* Cs2BeI4 (P21/m): DFT-HSE06 calculated minimum direct band gap 4.97 eV
* SrS4O13 (C2/c): DFT-HSE06 calculated minimum direct band gap 7.05 eV, calculated E_gap with SO coupling 7.05 eV
* defect chalcopyrite ZnGa2Se4 (I-4), on the r2SCAN structure: B3LYP calculated minimum direct band gap 2.76 eV; vs lab value: band gap 2.2 eV (defect chalcopyrite, 298 K, approximate)
* spinel Sn3N4, using the r²SCAN-relaxed structure: evGW0 calculated minimum direct band gap 1.66 eV; vs lab value: band gap 1.55 eV (γ, spinel)
* K3Fe5(PO4)6 (C2/c): DFT-HSE06 calculated minimum direct band gap 3.36 eV
* wurtz-stannite Li2CdGeS4: revPBE+D3 calculated minimum direct band gap 2.55 eV; vs lab value: optical gap 3.15 eV (powder, direct, diffuse reflectance)
* LaBiO4 (Cmc21): DFT-HSE06 calculated minimum direct band gap 2.48 eV, mass per unit volume 7.66 g/cm³, decomposition energy (negative if stable) 66 meV atom⁻¹
* PbGe2Br6 (C2/m): DFT-HSE06 calculated minimum direct band gap 3.04 eV, calculated E_gap with SO coupling 2.84 eV, calculated SOC-corrected minimum direct gap 2.85 eV
* K2Ga3 (I4/mmm): DFT-HSE06 calculated minimum direct band gap 0.86 eV, calculated E_gap with SO coupling 0.72 eV
* CsPSeS2 (Immm): DFT-HSE06 calculated minimum direct band gap 2.51 eV, calculated E_gap with SO coupling 2.48 eV
* TbNi(SO4)(OH)3 (Pnma): r²SCAN+U (remark: 4f levels left out) calculated minimum direct band gap 4.40 eV
* NaFeF3 (Pnma): DFT-HSE06 calculated minimum direct band gap 3.67 eV